DFT results

1. Al5 N6 Sc1 in P3m1, #156, -1.5% equibiaxial strain in (0001): r²SCAN energy difference ΔE with respect to the unstrained lattice 6.894 meV/atom, ⟨σ<sub>∥</sub>⟩ (tension positive) -6.612 GPa
2. NaInO<sub>2</sub> (sodium indate) in R-3m, #166, under uniaxial strain of -1.6% in the [1-100] direction: MS-B86bl energy difference ΔE with respect to the unstrained lattice 2.108 meV/atom, uniaxial stress (+ tensile, − compressive) -2.982 GPa
3. Nb5 S6 Ta1 in P-31m, #162, +2% equibiaxial strain in (0001): MACE-MPA-0 (machine-learned potential) energy difference ΔE with respect to the unstrained lattice 10.70 meV/atom, ⟨σ<sub>∥</sub>⟩ (tension positive) 5.455 GPa
4. Al1 As5 Ga1 In2 Sb1 in Cm, #8, under uniaxial strain of +1.5% in the [001] direction: SevenNet-0 (machine-learned potential) energy difference ΔE with respect to the unstrained lattice 0.727 meV/atom, uniaxial stress (+ tensile, − compressive) 0.560 GPa
5. Sc2Cu2Ga in P4/mbm, +1.2% uniaxial strain along [110]: PET-OMat-S (machine-learned potential) energy difference ΔE with respect to the unstrained lattice 0.684 meV/atom, uniaxial stress (+ tensile, − compressive) 1.105 GPa
6. Cd1 F6 Tl2 Zn1 in P4/mmm, #123, +2.4% equibiaxial strain in (001): LDA energy difference ΔE with respect to the unstrained lattice 6.938 meV/atom, ⟨σ<sub>∥</sub>⟩ (tension positive) 3.395 GPa
7. In3GaPSb3 in Pm, +1.5% shear strain between [001] and [010]: PBEsol energy difference ΔE with respect to the unstrained lattice 0.531 meV/atom, shear component of the stress tensor 0.375 GPa
8. Cd2Ge2AsP3 in C2, -1% uniaxial strain along [100]: PBEsol energy difference ΔE with respect to the unstrained lattice 0.536 meV/atom, uniaxial stress (+ tensile, − compressive) -0.748 GPa
9. As2 La2 Pd1 in P6<sub>3</sub>/mmc, #194, +1% equibiaxial strain in (0001): PET-OMAD-S (machine-learned potential) energy difference ΔE with respect to the unstrained lattice 1.943 meV/atom, ⟨σ<sub>∥</sub>⟩ (tension positive) 1.259 GPa
10. alpha-stannous sulfide, (001) biaxial strain, ε<sub>∥</sub> = +3%, ε<sub>⊥</sub> = 0: r²SCAN energy difference ΔE with respect to the unstrained lattice 8.454 meV/atom, ⟨σ<sub>∥</sub>⟩ (tension positive) 1.597 GPa
11. Ga1 Ti3 in I4/mmm, #139, (001) biaxial strain, ε<sub>∥</sub> = +3%, ε<sub>⊥</sub> = 0: PET-OMat-S (machine-learned potential) energy difference ΔE with respect to the unstrained lattice 22.28 meV/atom, ⟨σ<sub>∥</sub>⟩ (tension positive) 6.844 GPa
12. Ag1 In2 Ni1 Pd2 in P3m1, #156, (11-20) biaxial strain, ε<sub>∥</sub> = +2%, ε<sub>⊥</sub> = 0: r²SCAN (remark: doubtful) energy difference ΔE with respect to the unstrained lattice 11.41 meV/atom
13. Mg4 Se2 Sn1 Te3 in R3m, #160, (0001) biaxial strain, ε<sub>∥</sub> = +2%, ε<sub>⊥</sub> = 0: PET-OMat-S (machine-learned potential) energy difference ΔE with respect to the unstrained lattice 6.850 meV/atom, ⟨σ<sub>∥</sub>⟩ (tension positive) 2.048 GPa
14. In1 Ni2 in Pnma, #62, under uniaxial strain of +1% in the [001] direction: PET-MAD-S 1.6 (machine-learned potential) energy difference ΔE with respect to the unstrained lattice 0.638 meV/atom, uniaxial stress (+ tensile, − compressive) 1.488 GPa
15. zinc-blende beryllium selenide in F-43m, #216, (001) biaxial strain, ε<sub>∥</sub> = +3%, ε<sub>⊥</sub> = 0: r²SCAN energy difference ΔE with respect to the unstrained lattice 16.81 meV/atom, ⟨σ<sub>∥</sub>⟩ (tension positive) 4.981 GPa
16. 3R-tungsten(IV) sulfide in R3m, #160, shear strain of +4.5% between the [1-100] and [11-20] directions: rev-vdW-DF2 energy difference ΔE with respect to the unstrained lattice 10.77 meV/atom, shear component of the stress tensor 4.258 GPa
17. RbNaMgO2 in C2/c, +3% biaxial strain in the (001) plane: MACE-MPA-0 (machine-learned potential) energy difference ΔE with respect to the unstrained lattice 7.721 meV/atom, ⟨σ<sub>∥</sub>⟩ (tension positive) 2.334 GPa
18. Bi1 In2 Sb1 Te6 in Pm, #6, (001) biaxial strain, ε<sub>∥</sub> = +3%, ε<sub>⊥</sub> = 0: r²SCAN+D3(BJ) (remark: doubtful: two programs disagree under rVV10) energy difference ΔE with respect to the unstrained lattice 15.76 meV/atom
19. As2 B1 In4 P1 Sb2 in Cm, #8, -1.6% equibiaxial strain in (001): r²SCAN energy difference ΔE with respect to the unstrained lattice 4.749 meV/atom, ⟨σ<sub>∥</sub>⟩ (tension positive) -1.803 GPa
20. Al2 Ni1 Pt2 Ru3 in P4/mmm, #123, shear strain of +1.8% between the [001] and [110] directions: PET-MAD-S 1.6 (machine-learned potential) energy difference ΔE with respect to the unstrained lattice 2.234 meV/atom, shear component of the stress tensor 2.959 GPa
21. In3Ga2P3Sb2 in R3m, +3% uniaxial strain along [1-100], other dimensions held: PBEsol0+SOC energy difference ΔE with respect to the unstrained lattice 8.526 meV/atom, uniaxial stress (+ tensile, − compressive) 3.087 GPa
22. Al3 As3 In2 Sb2 in Imm2, #44, (001) biaxial strain, ε<sub>∥</sub> = +1.5%, ε<sub>⊥</sub> = 0: PBEsol energy difference ΔE with respect to the unstrained lattice 4.775 meV/atom, ⟨σ<sub>∥</sub>⟩ (tension positive) 1.823 GPa
23. Ir3 La4 Zn1 in Pmm2, #25, under uniaxial strain of +4.5% in the [100] direction: PET-MAD-S 1.6 (machine-learned potential) energy difference ΔE with respect to the unstrained lattice 6.742 meV/atom, uniaxial stress (+ tensile, − compressive) 1.781 GPa
24. Cd1 F6 Sr1 Zn1 in P312, #149, +1% equibiaxial strain in (0001): PBEsol energy difference ΔE with respect to the unstrained lattice 0.757 meV/atom, ⟨σ<sub>∥</sub>⟩ (tension positive) 0.796 GPa
25. Al4P3As in I-42m, -1.2% uniaxial strain along [001]: r²SCAN energy difference ΔE with respect to the unstrained lattice 0.851 meV/atom, uniaxial stress (+ tensile, − compressive) -1.059 GPa
26. stannite Cu<sub>2</sub>CdGeTe<sub>4</sub>, (001) biaxial strain, ε<sub>∥</sub> = +2.4%, ε<sub>⊥</sub> = 0: SOGGA energy difference ΔE with respect to the unstrained lattice 10.98 meV/atom, ⟨σ<sub>∥</sub>⟩ (tension positive) 2.597 GPa
27. Ge1 Hf1 Mo1 in Pnma, #62, (100) biaxial strain, ε<sub>∥</sub> = +4.5%, ε<sub>⊥</sub> = 0: SevenNet-l3i5 (machine-learned potential) energy difference ΔE with respect to the unstrained lattice 74.63 meV/atom, ⟨σ<sub>∥</sub>⟩ (tension positive) 13.71 GPa
28. Li10 P2 Se12 Si1 in P4<sub>2</sub>mc, #105, +1% uniaxial deformation along [100], cell otherwise fixed: PBEsol energy difference ΔE with respect to the unstrained lattice 0.261 meV/atom, uniaxial stress (+ tensile, − compressive) 0.384 GPa
29. TaP (tantalum monophosphide) in I4<sub>1</sub>md, #109, under uniaxial strain of +2% in the [001] direction: LDA energy difference ΔE with respect to the unstrained lattice 4.203 meV/atom, uniaxial stress (+ tensile, − compressive) 4.298 GPa
30. LaLuO3 in P3m1, +0.75% uniaxial strain along [11-20]: PET-OMAD-S (machine-learned potential) (remark: doubtful: it relaxed to a cell whose proportions differ from the given one's by over 8%) energy difference ΔE with respect to the unstrained lattice 0.558 meV/atom, uniaxial stress (+ tensile, − compressive) 2.011 GPa
31. Ba4As2HBr in R-3m, +3% biaxial strain in the (0001) plane, other dimensions held: PBEsol energy difference ΔE with respect to the unstrained lattice 12.47 meV/atom, ⟨σ<sub>∥</sub>⟩ (tension positive) 1.890 GPa
32. Al1 Ca1 In1 Se4 in I-4, #82, +1% equibiaxial strain in (100): OFR2 energy difference ΔE with respect to the unstrained lattice 0.613 meV/atom, ⟨σ<sub>∥</sub>⟩ (tension positive) 0.435 GPa